Computed values

Formula & Space group & Functional & Remark & Result \\
\hline
sodium dysprosium palladium oxide (NaDyPd6O8) & Pm-3, No. 200 & r2SCAN & may be too low, without LO-TO splitting & highest phonon frequency 597 cm-1 \\
monoclinic LaTaO4(100)/rutile CoF2(100) stack & - & r2SCAN+rVV10 & - & work of separation 0.986 J/m²; shortest distance across 1.95 Å; interface dipole -0.878 eV \\
barium rhodium germanide (BaRh4Ge6) & I-42m, No. 121 & r2SCAN & - & field gradient Vzz (Ba) 13.0 ×10²¹ V/m²; field gradient's asymmetry (Ba) 0.00; quadrupole coupling size (Ba) 74.4 MHz; highest NQR line (Ba) 37.2 MHz; field gradient Vzz (Rh) 6.01 ×10²¹ V/m²; field gradient's asymmetry (Rh) 0.50 \\
zinc cadmium sulfide (ZnCd2S3) & P-3m1, No. 164 & N12-SX & - & theoretical band gap 0.92 eV \\